Simulation summary

When the (100) KNOF2 surface (space group Pnma, no. 62) (3.4 Å thick layer) is calculated with DFT-r2SCAN, the mean distance to the nearest neighbour is 1.707 Å, the distance between the film's outermost nuclei is 2.220 Å and the shortest distance between two atoms is 1.134 Å.
We ran DFT-r2SCAN on the (100) TiPtPdAu surface (space group I-4m2, no. 119) (7.9 Å thick layer) and found that its mean distance to the nearest neighbour is 2.671 Å, its distance between the film's outermost nuclei is 6.241 Å and its shortest distance between two atoms is 2.570 Å.
We ran DFT-r2SCAN on MoWB (space group Cmcm, no. 63) (in the NbWB lattice) and found that its mean distance to the nearest neighbour is 2.258 Å and its mean distance from the Mo site to its 6 nearest neighbours is 2.390 Å.
When Tl2AsBi (space group I-42d, no. 122) (in the In2AsBi lattice) is calculated with DFT-r2SCAN, the mean distance to the nearest neighbour is 2.729 Å and the mean distance from the Tl site to its 4 nearest neighbours is 2.787 Å.
When the (001) Mo2IrNiGe2 surface (space group P-4m2, no. 115) (6.3 Å thick layer) is calculated with DFT-r2SCAN, the mean distance to the nearest neighbour is 2.622 Å, the distance between the film's outermost nuclei is 4.050 Å and the shortest distance between two atoms is 2.620 Å.
We ran DFT-r2SCAN on Ru3Ni3Ge2Si2 (space group Cm, no. 8) (in the Co3Ni3Ge2Si2 lattice) and found that its mean distance to the nearest neighbour is 2.285 Å and its mean distance from the Ru site to its 11 nearest neighbours is 2.540 Å.
We ran DFT-r2SCAN on ZnSe (+2.25% [110] uniaxial strain, lateral dimensions fixed) and found that its mean distance to the nearest neighbour is 2.465 Å, its shortest distance from Se to its first shell of neighbours is 2.465 Å and its longest distance from Se to its first shell of neighbours is 2.479 Å.
When InSnSb (space group P3m1) (+1.5% uniaxial strain along [0001], other dimensions held) is calculated with DFT-r2SCAN, the mean distance to the nearest neighbour is 3.030 Å, the shortest distance from Sn to its first shell of neighbours is 2.980 Å and the longest distance from Sn to its first shell of neighbours is 3.223 Å.